DFT results

According to DFT-HSE06, Fe3GeO4 (I-42m) (remark: not the ground state) has a total magnetic moment of 12.0 μB per formula unit.

According to TM, CrRuFe2P4 (Pm) (remark: another spin order may be lower) has a total magnetic moment of 2.13 μB per formula unit.

At the DFT-r2SCAN level, EuZn2Ga2 (P4/nmm) (remark: another spin order may be lower) shows a total magnetic moment of 6.91 μB per formula unit.

At the r²SCAN+rVV10 level, FeNb2Te6 (C2/m) (remark: another spin order may be lower) shows a total magnetic moment of 2.50 μB per formula unit.

At the DFT-PBE level, CsPdF3 (Pm-3m) shows a total magnetic moment of 0.00 μB per formula unit.

According to DFT-r2SCAN, Co4Si3 (Cmcm) has a total magnetic moment of 0.66 μB per formula unit.

At the DFT-r2SCAN level, Fe3Ni4 (I4/mmm) shows a total magnetic moment of 11.37 μB per formula unit.

According to DFT-HSE06, antiperovskite Co3PdN has a total magnetic moment of 6.0 μB per formula unit.